Simulation summary

Q: What does r2SCAN+rVV10 shifted to the HSE06 gap give for triclinic C6H9N5O4 (P-1)?
A: The refractive index at 589 nm (at 54° from a) is 1.51, the refractive index at 589 nm (at 35° from c) is 1.68 and the refractive index at 589 nm (at 46° from a) is 1.89.